Simulation summary

Ge–Te–Se glass (32 at.% Ge, 29 at.% Te and 39 at.% Se) / r2SCAN+rVV10 (remark: a learned potential made the glass) / harmonic heat capacity (500 K): 0.269 J/(g K) / harmonic heat capacity (600 K): 0.271 J/(g K)
CdAlSbSe in Pmn21 / DFT-HSE06 / calculated least direct gap: 1.43 eV / calculated band gap with spin-orbit coupling: 1.33 eV
NdP5 in #11, absolute temperature 600 K / DFT-r2SCAN / lattice thermal conductivity: 3.1 W/(m K) / isotopically pure lattice thermal conductivity: 3.1 W/(m K) / lattice thermal conductivity in 100 nm grains: 2.2 W/(m K) / lattice thermal diffusivity: 1.7 mm²/s / isochoric heat capacity: 1.84 MJ/(m³ K) / heat capacity weighted anharmonic linewidth percent of frequency: 2.4
InMnF3 in #221 / DFT-HSE06 / calculated least direct gap: 3.94 eV
V5S6 in #163, absolute temperature 300 K / DFT-r2SCAN / median free path (heat carriers): 54 nm / median speed (heat carriers): 3.6 km/s / median lifetime (heat carriers): 14 ps
orthorhombic dimolybdenum carbide, absolute temperature 300 K / DFT-r2SCAN / frequency below which heat is carried (50%): 104 cm-1 / frequency below which heat is carried (90%): 205 cm-1
ZrAuF6 in #2 / r2SCAN+rVV10 / shear modulus: 12.0 GPa / Young's modulus: 32.2 GPa / Poisson ratio: 0.34 / density: 5.64 g/cm³ / hydrostatic bulk modulus: 29.6 GPa / universal anisotropy index: 6.2
IrHf2Ge2 in #127 / DFT-r2SCAN / nearest neighbours (Ir–Ge): 2.47 Å / nearest neighbours (Hf–Ge): 2.73 Å
AgCs6Br5 in #12 / r2SCAN+rVV10 / distance to the next valence band: 2.16 eV
Fd-3m Si(110) on P21/m In6S7(101) / r2SCAN+rVV10 with HSE06 band edges / valence offset (film less substrate): -0.0692 eV / conduction offset (film less substrate): 0.341 eV
tetragonal pentavanadium trisilicide / PBE+D3 / spin moment of V: 0.00 μB
CaZr2S4 in Cmcm / DFT-r2SCAN / interband ε2 (0.5 eV): 33 / interband ε2 (0.75 eV): 12 / interband ε2 (1 eV): 5.6 / interband ε2 (1.25 eV): 4.0 / interband ε2 (1.5 eV): 3.2 / interband ε2 (2 eV): 7.1
GaMnTi in #194 / DFT-r2SCAN / site moments (Ti): -1.02 μB / site moments (Mn): 3.36 μB / site moments (Ga): -0.04 μB
LiAlS2 (lithium aluminum disulfide) in #122 / DFT-r2SCAN / calculated band gap: 4.03 eV
Cu3As (tricopper arsenide) in #164 / DFT-HSE06 / calculated band gap: 0.00 eV
MgGeP2 in I-42d, (110) surface / DFT-r2SCAN / surface ionization energy: 5.66 eV
cubic Na2S(110) on cubic LaAlO3(110) / r2SCAN+rVV10 / work of separation: 0.65 J/m² / shortest distance across: 2.28 Å / interface dipole: -0.46 eV
K2CaMgBr6 in P21/c / r2SCAN+rVV10 / volume: 30.3 Å³/atom
MnTeO4 in P21/c / r2SCAN+U / Neel temperature: 22 K / mean field temperature: 34 K / Curie Weiss temperature: -72 K / magnon bandwidth: 4.7 meV / fastest magnon speed: 2.3 km/s / slowest magnon speed: 0.75 km/s
LuOCl in R-3m / DFT-HSE06 / calculated least direct gap: 6.35 eV / calculated band gap with spin-orbit coupling: 6.01 eV
CoLi4SiO6 in #5 / r2SCAN+U / energy above hull: 32 meV/atom / density: 3.76 g/cm³
Pt6Fe5Mn in #65 / DFT-r2SCAN / electrons per atom (filled shells, Mn 3d): 5.5 / band centre from the Fermi level (filled shells, Mn 3d): -3.19 eV / electrons per atom (filled shells, Fe 3d): 6.5 / band centre from the Fermi level (filled shells, Fe 3d): -3.67 eV / electrons per atom (filled shells, Pt 5d): 9.0 / band centre from the Fermi level (filled shells, Pt 5d): -4.02 eV
Sn2Al4IrCe in #123 / DFT-HSE06 / calculated band gap: 0.00 eV
C12H22Cl2CoN2O12 in #2 / r2SCAN+U+rVV10 / other spins edge below the valence band top: 0.15 eV / other spins edge above the conduction band bottom: 0.00 eV
ZnCa2N in #63 / DFT-PBEsol / net moment: 0.00 μB/atom
GaInAg2S4 in #82, temperature: 600, bands: hse06, doping: 19 / Boltzmann transport with scattering in proportion to the density of states (r2SCAN's bands fitted to HSE06's, with spin-orbit coupling) / Seebeck coefficient with 10¹⁹ electrons per cm³ at 600 K, with scattering in proportion to the density of states: -132 μV/K / Seebeck coefficient with 10¹⁹ holes per cm³ at 600 K, with scattering in proportion to the density of states: 373 μV/K
PtRhFeW in #119 / DFT-r2SCAN / reflectance (450 nm): 58 % / reflectance (550 nm): 58 % / reflectance (633 nm): 58 % / reflectance (650 nm): 58 %
Ca3At2I4 in P-1 / HSE06+D3 / volume: 43.2 Å³/atom
RhNi6Zr2 in #12 / DFT-r2SCAN / field gradient Vzz (Zr): 4.19 ×10²¹ V/m² / field gradient's asymmetry (Zr): 0.44 / quadrupole coupling size (Zr): 17.8 MHz / highest NQR line (Zr): 5.16 MHz / field gradient Vzz (Rh): -8.07 ×10²¹ V/m² / field gradient's asymmetry (Rh): 0.80
Zn9Pd3Y in #12 / DFT-r2SCAN / states at the Fermi level per eV per atom of its element (Y 4d): 1.27 / states at the Fermi level per eV per atom of its element (Pd 4d): 0.19 / states at the Fermi level per eV per atom of its element (Zn 3d): 0.008
Ta2LaSrO3N3 in #1 / r2SCAN with spin–orbit coupling / undoped Seebeck coefficient with scattering by density of states (900 K): -655 μV/K
C15H14CuIN6O2 in #2 / r2SCAN+rVV10 / energy above hull: 370 meV/atom / cohesive energy: 4.80 eV/atom / density: 2.03 g/cm³ / formation energy with spin-orbit coupling: 0.032 eV/atom